Within DFT (r2SCAN), the 119Sn Mössbauer spectrum of LuZnSn2 (space group P4/nmm) is found to have an average isomer shift relative to CaSnO3 or SnO2 of 2.11 mm/s.